Crystal; Symmetry; Theory; Result
beta-TaNO; P21/c, no. 14; DFT-PBEsol; "unit cell volume (12 atoms) 127.2 Å³; volume per atom 10.60 Å³"
TiRu2Al; P4/mmm, no. 123; DFT-PBE; volume of the unit cell (4 atoms) 56.30 Å³
CaGeTe2; C2/m, no. 12; WC; "unit-cell volume 230.0 Å³; number of formula units Z 2"
Mg4PdAu3; Im-3m, no. 229; DFT-r2SCAN; "cell volume (Z = 2) 272.3 Å³; volume per atom 17.02 Å³"
ScSeCl; Pmmn; rVV10; "unit cell volume 150.3 Å³; number of formula units Z 2; volume per atom 25.05 Å³"
BaFe9As2P3; P63/mmc, no. 194; DFT-PBE; cell volume (30 atoms) 418.8 Å³
Hf3TeSe2; P-62m, no. 189; r2SCAN+rVV10; cell volume V (6 atoms) 122.8 Å³
CsNaOsCl6; C2, no. 5; r2SCAN+rVV10; "cell volume 577.1 Å³; number of atoms in the cell 18"
Sn2Pb9Si5; R3m; DFT-r2SCAN; "unit cell volume (hexagonal axes) 1370 Å³; number of formula units Z 3"
NaInZrSe3; P21/m; DFT-PBEsol; "cell volume V 293.4 Å³; number of atoms in the cell 12"
Cu4SnSb; R-3m; DFT-HSE06; volume of the unit cell (hexagonal axes, 18 atoms) 308.3 Å³
PbEuBr4; R-3m, no. 166; r2SCAN+rVV10; "unit cell volume (hexagonal axes) 1268 Å³; number of formula units Z 6"
CuGa3O6; C2/m, no. 12; DFT-r2SCAN; cell volume V (Z = 2) 210.6 Å³
platinum; Fm-3m, no. 225; DFT-r2SCAN; "conventional cell volume 61.13 Å³; number of atoms in the cell 4"
VNb2CN2; Amm2, no. 38; DFT-r2SCAN; "unit cell volume (12 atoms) 123.7 Å³; volume per atom 10.31 Å³"
Ba2Pd; R-3m, no. 166; r2SCAN+rVV10; "unit cell volume (hexagonal axes) 402.0 Å³; number of formula units Z 3"